DFT results

Within DFT-PBEsol, monoclinic Cd3STe2 [No. 5] (remark: doubtful: it relaxed to a cell whose proportions differ from the given one's by over 8%) is found to have a cell volume V (Z = 2) of 328.1 Å³.
Within DFT-r2SCAN, monoclinic SnTi5As6 [No. 12] is found to have a cell volume V of 443.3 Å³, a number of formula units Z of 2 and a volume per atom of 18.47 Å³.
trigonal Y2GaN3 [No. 156] was studied in MACE-MPA-0 (machine-learned potential), where its unit cell volume (12 atoms) equals 195.4 Å³ and its volume per atom equals 16.29 Å³.
Within r2SCAN+rVV10, rhombohedral InHgAsSe [No. 160] is found to have a volume of the conventional unit cell (hexagonal axes, 12 atoms) of 342.5 Å³ and a volume per atom of 28.54 Å³.
Cr2UO6 [P-31m] was studied in DFT-r2SCAN, where its unit cell volume (9 atoms) equals 99.81 Å³.
rhombohedral SnGe3PbC5 [No. 160] was studied in rVV10, where its volume of the unit cell (hexagonal axes) equals 441.8 Å³ and its number of formula units Z equals 3.
Within DFT-r2SCAN, tetragonal TiMg2Sc2 [No. 139] is found to have a unit cell volume of 223.4 Å³ and a number of formula units Z of 2.
Within rVV10, MgO [Fm-3m] is found to have a cell volume of 76.91 Å³, a number of atoms in the cell of 8 and a volume per atom of 9.614 Å³.
Within r2SCAN+U, triclinic ReCo3O6 [No. 2] is found to have a cell volume V (20 atoms) of 220.4 Å³ and a volume per atom of 11.02 Å³.
Within SevenNet-l3i5 (machine-learned potential), Cu2GaAlO4 [P-3m1] is found to have a unit cell volume of 86.17 Å³ and a number of formula units Z of 1.
tetragonal Cd2SPo [No. 122] was studied in vdW-DF2, where its conventional cell volume (Z = 4) equals 557.8 Å³.
monoclinic PuBi2Li3S6 [No. 12] was studied in DFT-r2SCAN, where its cell volume V equals 518.9 Å³ and its number of formula units Z equals 2.
hexagonal FeHf3Sc2 [No. 194] was studied in DFT-HSE06, where its cell volume (Z = 2) equals 254.1 Å³ and its volume per atom equals 21.18 Å³.
Within DFT-r2SCAN, rhombohedral Ga6Zn2Ni9Mg2 [No. 166] is found to have a cell volume (hexagonal axes, 57 atoms) of 756.4 Å³ and a volume per atom of 13.27 Å³.
Within DFT-HSE06, Zn3Se2Cl2 [P-4m2] is found to have a cell volume V (7 atoms) of 182.6 Å³ and a volume per atom of 26.09 Å³.
tetragonal CuFr2O2 [No. 139] was studied in r2SCAN+rVV10, where its unit cell volume equals 266.0 Å³ and its number of formula units Z equals 2.